With r²SCAN+rVV10, we obtain for C9H14F5PSe (P-1) a m_e* of 9.40 m₀.
With r²SCAN+rVV10, we obtain for Zn3SbBr3 (Pm) a m_e* of 0.27 m₀.
Calculations on BaMg2P2O8 (P-3) with r²SCAN+D4 yield a m_e* of 0.53 m₀.
With r²SCAN+rVV10, we obtain for Ca3Se2S (Immm) a m_e* of 0.41 m₀.
Calculations on Mg10SeSTe8 (C222) with PBEsol yield a m_e* of 0.20 m₀.
With SCAN, we obtain for Al5B2P2As5 (R3m) ((0001) in-plane biaxial strain of +2%) a m_e* of 0.27 m₀.
Calculations on Pb2BiSbTe5 (P1) with r2SCAN yield a m_e* of 0.24 m₀.
With r²SCAN+rVV10, we obtain for C8H5Br3FNO (P-1) a m_e* of 4.90 m₀.
With r2SCAN, we obtain for Cs2KCdF5 (Immm) a m_e* of 0.50 m₀.
Calculations on C17H22O5S (P1) (at 6 GPa) with HSE06+D3(BJ) (remark: doubtful: the cell isn't fully relaxed) yield a m_e* of 6.95 m₀.
Calculations on TlAlF4 (P4/mmm) with r2SCAN yield a m_e* of 0.56 m₀.
With r²SCAN+rVV10, we obtain for Rb2NaZn2H5C4O14 (P21/c) a m_e* of 0.67 m₀.
Calculations on LiBeP (P63/mmc) with revTPSS yield a m_e* of 0.29 m₀.
Calculations on BaSrAgSbO6 (I-4) with PBEsol+D3(BJ) yield a m_e* of 1.39 m₀.
Calculations on KPO3 (Pnma) with r2SCAN yield a m_e* of 0.55 m₀.
Calculations on LaAuS2 (Pbcm) with r2SCAN yield a m_e* of 0.52 m₀.